Calculated properties

According to r2SCAN meta-GGA, ordered ZrTa0.5Nb0.5Ge [Immm] has an absorption cross section per particle volume (C_abs/V) for a small sphere immersed in water, 400 to 700 nm of 14 μm²/μm³ and an absorption cross section per particle volume (C_abs/V) for a small sphere immersed in water, 700 to 1350 nm of 4.9 μm²/μm³.
According to r²SCAN with spin–orbit coupling, Cu2Se [P43212] has a valence-band spin splitting Δ_v of 43 meV, a conduction-band spin splitting of 0.00 meV and a k-linear conduction-band spin-splitting coefficient of 0.06 eV Å.
At the SevenNet-l3i5 (machine-learned potential) level, Mn4BC [I422] shows an elastic stiffness c44 of 74.39 GPa, a Hill-averaged Poisson ratio of 0.311, an isotropic aggregate V_P of 6.665 km/s, an aggregate shear-wave velocity V_S of 3.487 km/s and a Θ_D (elastic) of 564.4 K.
According to DFT (PBEsol), Pt2SOTe2 [Cm] has an electronic DOS in a window of about ±0.4 eV centered on the Fermi energy of 0.289 states/eV per atom.